Calculated properties

Formula, Space group, Functional, Remark, Magnetic moment per formula unit [μB]
Pt4CoRhCu8, P2/m, r²SCAN, another spin order may be lower, 2.69
Ge4Se9, Pca21, HSE06+D3, -, 0.00
Pd2USi2, #139, LDA, -, 0.00
TaScGe, #129, GGA-PBEsol, -, 0.00
Bi2YLi3S6, #164, r2SCAN+D4, -, 0.00
BeGeN2, #33, r²SCAN, -, 0.00
AlVO4 (aluminum vanadate), #216, GGA-PBE, -, 0.00
MnClF, #14, r2SCAN+U, -, 0.00
AgNi3, #221, rVV10, another spin order may be lower, 1.53
NaAlF4 (sodium tetrafluoroaluminate), #12, r²SCAN, -, 0.00
NiTaSb2, #62, r²SCAN, -, 0.00
MnZnSi2O6, #14, r2SCAN+U, the magnetic order is undecided, 0.00